r2SCAN run on CuCdGaS3 (Cm), at 300 K finished: κ_L,a = 5.7 W/mK, lattice contribution to the b-axis thermal conductivity = 7.2 W/mK, LTC along the c-axis = 5.5 W/mK
r2SCAN run on Ta3AlC2 (P63/mmc) finished: mean atoms-in-molecules (AIM) charge on Ta = 1.33 e, mean atoms-in-molecules (AIM) charge on Al = -0.07 e, mean atoms-in-molecules (AIM) charge on C = -1.97 e
r2SCAN+rVV10 run on CsGdSeS (P-6m2) finished: electron band mass = 0.57 m0
r2SCAN run on RhPd14Sn (Amm2) finished: ω_p = 3.62 eV, Fermi velocity v_F (rms) = 2.52 ×10⁵ m/s, ρ_0 × λ = 11.8 ×10⁻¹⁶ Ω m², lowest plasma frequency ω_p = 2.88 eV, max. plasma freq. = 3.95 eV, ρ × λ (best axis) = 9.80 ×10⁻¹⁶ Ω m²
optPBE-vdW run on Pt8Ag (I4/mmm) finished: heat of formation = 0.04 eV atom⁻¹
r2SCAN run on BaZr(BO3)2 (R-3) finished: electric field gradient V_zz at Ba = 2.98 ×10²¹ V/m², EFG asymmetry parameter η at the Ba site = 0.00, abs(C_Q) for Ba = 17.0 MHz, Ba NQR frequency ν_NQR (highest line) = 8.49 MHz, electric field gradient V_zz at Zr = -0.58 ×10²¹ V/m², EFG asymmetry parameter η at the Zr site = 0.00
r2SCAN+U run on SrFe(AsO4)2(100) surface (C2/m), outermost layer O, subsurface O and As finished: calculated electronic band gap of the surface = 0.57 eV
r2SCAN run on VW3Mo2 (Cmmm) finished: interband ε_2 at 0.5 eV = 36, interband ε_2 at 0.75 eV = 31, interband ε_2 at 1 eV = 37, interband ε_2 at 1.25 eV = 34, interband ε_2 at 1.5 eV = 32, interband ε_2 at 2 eV = 26
r2SCAN+rVV10 run on LaAg3(CN)6·3H2O (P63/mcm) finished: hole effective mass in the ab plane = 1.4 m0, m*_h,∥c = 12 m0
r2SCAN run on TiAl on AlGaN2(000-1) finished: interfacial energy per unit area (γ_int) = -0.63 J m⁻²
r2SCAN+rVV10 run on TlAg2PtBr8 (P-1) finished: density of states at the Fermi energy = 0.24 per eV per atom
r2SCAN run on CaMg3Ga4 (P4/mmm) finished: mean atoms-in-molecules (AIM) charge on Ca = 1.27 e, mean atoms-in-molecules (AIM) charge on Mg = 1.51 e, mean atoms-in-molecules (AIM) charge on Ga = -1.45 e
r2SCAN run on YVS3 (Pnma) finished: heat of formation = -1.79 eV atom⁻¹
r2SCAN+rVV10 run on Pr2Sn2O7 (Fd-3m) finished: heat of formation = -2.84 eV atom⁻¹
r2SCAN run on SrCaPt8B2 (P6/mmm) finished: PDOS(E_F) of strontium 4d orbitals per eV per atom of Sr = 0.14, PDOS(E_F) of calcium 3d orbitals per eV per atom of Ca = 0.077, PDOS(E_F) of platinum 5d orbitals per eV per atom of Pt = 0.49, PDOS(E_F) of boron 2p orbitals per eV per atom of B = 0.18
r2SCAN run on YSc12Al3 (P4/mmm) finished: bulk elastic modulus = 60 GPa
r2SCAN run on La2Ag3Al5 (P-4m2) finished: ω_p = 3.70 eV, Fermi velocity v_F (rms) = 4.54 ×10⁵ m/s, ρ_0 × λ = 17.9 ×10⁻¹⁶ Ω m², lowest plasma frequency ω_p = 3.00 eV, max. plasma freq. = 4.01 eV, ρ × λ (best axis) = 15.5 ×10⁻¹⁶ Ω m²
r2SCAN + SOC run on GaAl2Sb3 (Cc) (remark: The undoped crystal's own electrons and holes change the coefficient by 10 μV/K or more up to 10¹⁸ per cm³ at 900 K, and the second set's often at heavier doping and lower temperature too. Those values hang on the gap, and on giving electrons and holes the same relaxation time. r2SCAN usually makes a gap too narrow. HSE06 gives these bands a gap of 1.35 eV) finished: intrinsic carrier density at 600 K = 1.8e+15 per cm³, intrinsic carrier density at 900 K = 1.2e+17 per cm³
r2SCAN run on Ba3AmTa2O9 (P-3m1) finished: electric field gradient V_zz at Ta = 4.69 ×10²¹ V/m², EFG asymmetry parameter η at the Ta site = 0.00, abs(C_Q) for Ta = 359 MHz, Ta NQR frequency ν_NQR (highest line) = 77.0 MHz
r2SCAN run on LiAcFeH6 (P3m1), -1.5% uniaxial strain along [0001], other dimensions held (remark: doubtful) finished: harmonic mean of the directional hole effective masses = 7.184 m0
BEEF-vdW run on Mn2IrCo2PdGa2 (P-4m2), +1.2% biaxial strain in the (001) plane finished: average DOS within approximately ±0.2 eV of the Fermi level = 0.332 states/eV per atom, DOS spin polarization near E_F = 62.65 %, maximum local spin moment = 3.324 μ_B
r2SCAN run on BaSeO3 (P21/m) finished: mean atoms-in-molecules (AIM) charge on Ba = 1.67 e, mean atoms-in-molecules (AIM) charge on Se = 1.98 e, mean atoms-in-molecules (AIM) charge on O = -1.22 e
PBEsol run on Ca3In2As4 (C2/m) finished: mean atomic volume = 27.2 A^3/atom
r2SCAN+rVV10 run on K2PbTh2Te6 (C2/m) finished: mean atomic volume = 40.2 A^3/atom